Computed values

[PET-OMat-S (machine-learned potential)] Co9B2Ge4 in I-42m, neutral B vacancy, 30-atom cell, from the pure elements: formation energy = 1.7 eV
[SevenNet-0+D3(BJ) (machine-learned potential)] cubic SrTiO3 in Pm-3m, neutral Li interstitial, 40-atom cell, from the pure elements (remark: doubtful: the cell's symmetry or starting geometry may have kept it from a lower structure): formation energy = 0.7 eV